DFT results

Crystal, Space group, Functional, Computed energy gap Eg in the insulating spin channel [eV]
Br9Cr2Cs3Sr, "P-3m1, #164", r2SCAN+U+rVV10, 4.93
BaCr3F12Rb2, "R-3m, #166", r2SCAN+U, 7.41
Sc3Br7Cl, Cm, r2SCAN+rVV10, 3.12